Simulation summary

| compound | space group | functional | result |
|---|---|---|---|
| WCrRh6 | P-6m2 | r²SCAN | energy above hull 9 meV/atom; cohesive energy 5.72 eV/atom; states at Fermi level 0.85 per eV per atom; unenhanced Sommerfeld coefficient 16.08 mJ/(mol K²); density 12.82 g/cm³; formation energy with spin-orbit coupling -0.204 eV/atom |
| orthorhombic Sc6PS4 | Cmcm, #63 | r²SCAN | energy above hull 30 meV/atom; cohesive energy 5.43 eV/atom; states at Fermi level 0.53 per eV per atom; unenhanced Sommerfeld coefficient 13.8 mJ/(mol K²); density 3.56 g/cm³ |